{"formula": "Pna21 BeSiN2(120) on I4122 CdAs2(110)", "xc": "r²SCAN+rVV10", "W_sep [J/m^2]": 1.13, "minimum atom–atom distance between film and substrate [Å]": 2.27, "interface dipole potential step ΔV [eV]": 0.74}
{"formula": "Pm-3m SrTiO3(110) on P-62m CaP(10-10)", "xc": "r²SCAN+rVV10", "W_sep [J/m^2]": 1.24, "minimum atom–atom distance between film and substrate [Å]": 1.68, "interface dipole potential step ΔV [eV]": 1.40}
{"formula": "Fm-3m Pt(111) on Cc Cu2SiS3(010)", "xc": "r²SCAN+rVV10", "remark": "this method failed a lab check: work of separation", "W_sep [J/m^2]": 2.12}
{"formula": "film of MoTe2 (0001) (P6_3/mmc) on SrAl4O7 (100) (C2/c)", "xc": "r²SCAN+rVV10", "W_sep [J/m^2]": 0.320, "minimum atom–atom distance between film and substrate [Å]": 3.16, "interface dipole potential step ΔV [eV]": 0.322}
{"formula": "film of Sr (10-11) (P6_3/mmc) on Si3Ge (210) (P-4m2) [diamond structure (310)]", "xc": "r²SCAN+rVV10", "remark": "this method failed a lab check: work of separation", "W_sep [J/m^2]": 2.16}
{"formula": "film of Au (111) (Fm-3m) on Ni2Si (100) (Pnma), lattice match 3", "xc": "r²SCAN+rVV10", "W_sep [J/m^2]": 2.61, "minimum atom–atom distance between film and substrate [Å]": 2.42, "work function difference (Au minus Ni2Si) [eV]": 0.842}
{"formula": "P4/nmm PrOCl(001) on Pnma CsPbBr3(010)", "xc": "r²SCAN+rVV10", "W_sep [J/m^2]": 0.380, "minimum atom–atom distance between film and substrate [Å]": 2.89, "interface dipole potential step ΔV [eV]": 0.402}
{"formula": "Fm-3m K2S(111) on P42/mnm GeO2(101)", "xc": "r²SCAN+rVV10", "W_sep [J/m^2]": 0.45, "minimum atom–atom distance between film and substrate [Å]": 2.74}
{"formula": "I41/amd LuPO4(100) on Pnma GeS(100)", "xc": "r²SCAN+rVV10", "W_sep [J/m^2]": 0.308, "minimum atom–atom distance between film and substrate [Å]": 2.82, "interface dipole potential step ΔV [eV]": 0.0434}
{"formula": "film of TiN (100) (Fm-3m) on SrBi2O4 (100) (C2/m)", "xc": "r²SCAN+rVV10", "remark": "this method failed a lab check: work of separation", "W_sep [J/m^2]": 0.508}
{"formula": "film of KPrS2 (0001) (R-3m) on MoSe2 (0001) (P6_3/mmc)", "xc": "r²SCAN+rVV10", "W_sep [J/m^2]": 0.213, "minimum atom–atom distance between film and substrate [Å]": 3.29, "interface dipole potential step ΔV [eV]": -1.45}
{"formula": "film of Cu2GeSe3 (010) (Cc) on BaTiO3 (110) (P4mm)", "xc": "r²SCAN+rVV10", "W_sep [J/m^2]": 1.10, "minimum atom–atom distance between film and substrate [Å]": 1.82, "interface dipole potential step ΔV [eV]": 1.49}
{"formula": "film of ZrSiSe (001) (P4/nmm) on Cu2CdSnTe4 (103) (I-42m)", "xc": "r²SCAN+rVV10", "remark": "this method failed a lab check: work of separation", "W_sep [J/m^2]": 0.24}
{"formula": "film of Sc5Si3 (0001) (P6_3/mcm) on BaS3 (101) (P-42_1m)", "xc": "r²SCAN+rVV10", "remark": "this method failed a lab check: work of separation", "W_sep [J/m^2]": 3.66}
{"formula": "Pbam PbZrO3(100) on R3m MoS2(0001)", "xc": "r²SCAN+rVV10", "W_sep [J/m^2]": 0.31, "minimum atom–atom distance between film and substrate [Å]": 2.88, "interface dipole potential step ΔV [eV]": -0.02}
{"formula": "film of ZnF2 (100) (P4_2/mnm) on FeSi (100) (P2_13)", "xc": "r²SCAN+rVV10", "W_sep [J/m^2]": 1.01, "minimum atom–atom distance between film and substrate [Å]": 1.70, "interface dipole potential step ΔV [eV]": 1.65}
{"formula": "film of NbN (10-12) (P-6m2) on TaMoN (001) (P4/nmm)", "xc": "r²SCAN+rVV10", "W_sep [J/m^2]": 3.11, "minimum atom–atom distance between film and substrate [Å]": 2.07, "work function difference (NbN minus TaMoN) [eV]": 1.37}
{"formula": "film of Nb3Au (111) (Pm-3n) on TiAl (101) (P4/mmm)", "xc": "r²SCAN+rVV10", "W_sep [J/m^2]": 3.62, "minimum atom–atom distance between film and substrate [Å]": 2.39, "work function difference (Nb3Au minus TiAl) [eV]": -0.42}
{"formula": "film of RuO2 (110) (P4_2/mnm) on CdS (11-20) (P6_3mc)", "xc": "r²SCAN+rVV10", "remark": "this method failed a lab check: work of separation", "W_sep [J/m^2]": 0.734}
{"formula": "P63/mmc Pr(0001) on R-3c AlF3(10-11)", "xc": "r²SCAN+rVV10", "remark": "this method failed a lab check: work of separation", "W_sep [J/m^2]": 1.45}
{"formula": "film of NbAs (101) (I4_1md) on Mo (110) (Im-3m)", "xc": "r²SCAN+rVV10", "W_sep [J/m^2]": 4.25, "minimum atom–atom distance between film and substrate [Å]": 2.50, "work function difference (NbAs minus Mo) [eV]": -0.233}
{"formula": "film of Sr2ZnN2 (001) (I4/mmm) on ZnSe (110) (F-43m)", "xc": "r²SCAN+rVV10", "W_sep [J/m^2]": 0.86, "minimum atom–atom distance between film and substrate [Å]": 1.88, "interface dipole potential step ΔV [eV]": -2.88}
{"formula": "P63/mmc BN(0001) on Pnma PbCl2(001)", "xc": "r²SCAN+rVV10", "W_sep [J/m^2]": 0.28, "minimum atom–atom distance between film and substrate [Å]": 3.15, "interface dipole potential step ΔV [eV]": -0.14}
{"formula": "film of SnSb2Te4 (0001) (R-3m) on ZrO2 (100) (Pca2_1)", "xc": "r²SCAN+rVV10", "W_sep [J/m^2]": 0.343, "minimum atom–atom distance between film and substrate [Å]": 3.16, "interface dipole potential step ΔV [eV]": -0.463}
{"formula": "film of ScNi2 (100) (Fd-3m) on La2O2S (0001) (P-3m1)", "xc": "r²SCAN+rVV10", "remark": "this method failed a lab check: work of separation", "W_sep [J/m^2]": 1.69}
{"formula": "film of PbSe (100) (Fm-3m) on CaHCl (001) (P4/nmm)", "xc": "r²SCAN+rVV10", "W_sep [J/m^2]": 0.252, "minimum atom–atom distance between film and substrate [Å]": 3.36, "interface dipole potential step ΔV [eV]": 0.0879}
{"formula": "Ag(001) on LaScO3(100) (orthorhombic perovskite structure)", "xc": "r²SCAN+rVV10", "remark": "this method failed a lab check: a work of adhesion's change between two substrates", "W_sep [J/m^2]": 0.990, "work of adhesion (capped at twice the metal surface energy) [J/m^2]": 0.988, "equilibrium contact angle [°]": 104}
{"formula": "film of KNdS2 (10-14) (R-3m) on Si (110) (Fd-3m), lattice match 2", "xc": "r²SCAN+rVV10", "W_sep [J/m^2]": 0.796, "minimum atom–atom distance between film and substrate [Å]": 2.25, "interface dipole potential step ΔV [eV]": -1.89}
{"formula": "film of ZnS (100) (F-43m) on BeO (10-10) (P6_3mc)", "xc": "r²SCAN+rVV10", "W_sep [J/m^2]": 0.48, "minimum atom–atom distance between film and substrate [Å]": 2.03, "interface dipole potential step ΔV [eV]": 1.00}
{"formula": "P4132 Ta3Al2C(100) on Aea2 Si2CN4(100)", "xc": "r²SCAN+rVV10", "remark": "this method failed a lab check: work of separation", "W_sep [J/m^2]": 2.11}
{"formula": "interface between Pt (111) and rhombohedral perovskite-type LaAlO3 (11−20)", "xc": "r²SCAN+rVV10", "remark": "this method failed a lab check: a work of adhesion's change between two substrates", "W_sep [J/m^2]": 1.37, "work of adhesion (capped at twice the metal surface energy) [J/m^2]": 1.37, "equilibrium contact angle [°]": 110}
{"formula": "film of Tc (0001) (P6_3/mmc) on Mo2GaC (0001) (P6_3/mmc)", "xc": "r²SCAN+rVV10", "W_sep [J/m^2]": 5.42, "minimum atom–atom distance between film and substrate [Å]": 2.55, "work function difference (Tc minus Mo2GaC) [eV]": 0.144}